First-principles data

Compound & Space group & Method & Energy above the convex hull [meV atom⁻¹] & Electronic DOS g(EF) [per eV per atom] & Unenhanced Sommerfeld coefficient γ [mJ/(mol K²)] & Mass density [g/cm³] \\
\hline
cubic Ni7LuO12 & Im-3 & r2SCAN+U & 90 & 0.15 & 7.2 & 7.00 \\